{"formula": "CrMgN2", "sg": "#166", "xc": "the relaxation of a second structure type (r2SCAN)", "DFT-calculated bandgap of the chalcopyrite phase [eV]": 0.00}